Computed values

r2SCAN with HSE06 band edges gives a vacancy on the Mg sublattice (VMg) in ordered Mg$_{0.75}$Zn$_{0.25}$O (P4/mmm) (Wyckoff position 2h (0.5, 0.5, 0.25)) (remark: further charges may be stable) a transition level above valence band (-1/-2) of 0.79 eV and a transition level below conduction band (-1/-2) of 3.74 eV. r2SCAN predicts that AlPS4 (I-4) has a strongest infrared line of 442 cm-1, a strongest infrared line's intensity of 1041 km/mol, a total infrared intensity of 2670 km/mol and a highest polar longitudinal frequency of 580 cm-1.